First-principles data

According to r²SCAN, orthorhombic Er2AlSi2 in #71 has an elastic constant C11 of 186 GPa, an elastic constant C12 of 61.3 GPa, an elastic constant C13 of 58.0 GPa, an elastic constant C22 of 139 GPa, an elastic constant C23 of 64.5 GPa and an elastic constant C33 of 194 GPa. At the r²SCAN level, monoclinic YCuF5 in #15 shows an elastic constant C11 of 206 GPa, an elastic constant C12 of 31.8 GPa, an elastic constant C13 of 65.8 GPa, an elastic constant C22 of 105 GPa, an elastic constant C23 of 70.2 GPa and an elastic constant C33 of 143 GPa.